Calculated properties

Na2GeTeS4 (I-4) / r²SCAN / distance to the next valence band: 0.53 eV
Ag2Ba2SeS2 (C2/m, no. 12) / r2SCAN+rVV10 / distance to the next valence band: 0.01 eV
C10H8Cl2N2O2 (Cc) / r2SCAN+rVV10 / distance to the next valence band: 0.00 eV
Sn2AgLiBr6 (R3, no. 146) / r2SCAN+rVV10 / distance to the next valence band: 0.19 eV
C20H28Cd3N2O20 (P-1, no. 2) / r2SCAN+rVV10 / distance to the next valence band: 0.06 eV
SrB2S4 (Cccm, no. 66) / r²SCAN / distance to the next valence band: 0.00 eV
MgCl2·10H2O (C2/m) / r2SCAN+rVV10 / distance to the next valence band: 0.02 eV
Na3NiCo3O8 (R-3m) / r2SCAN+U / distance to the next valence band: 0.07 eV
Sc2Mo3O12 (Pbcn) / r²SCAN / distance to the next valence band: 0.00 eV
ZnB2F8 (C2/m, no. 12) / r2SCAN+rVV10 / distance to the next valence band: 0.00 eV
BeLi6O4 (P63mc, no. 186) / r²SCAN / distance to the next valence band: 0.00 eV
AgNO3 (P21212) / r²SCAN / distance to the next valence band: 0.00 eV
CsBiSe2O8 (R-3, no. 148) / r²SCAN / distance to the next valence band: 0.48 eV
In4CdMgS8 (R3m, no. 160) / r²SCAN / distance to the next valence band: 0.00 eV
In2Ca5As6 (Pbam, no. 55) / r2SCAN+rVV10 / distance to the next valence band: 0.00 eV
Na2LiOCl (P4/mmm) / r²SCAN / distance to the next valence band: 0.00 eV